First-principles data

Within MACE-MPA-0 (machine-learned potential), CaAu2AgAl2 in P-3m1, no. 164 is found to have a cell volume V of 119.7 Å³ and a number of atoms in the cell of 6.
zavaritskite (bismuthyl fluoride) in P4/nmm, no. 129 was studied in r²SCAN+D4, where its unit cell volume equals 86.22 Å³ and its number of formula units Z equals 2.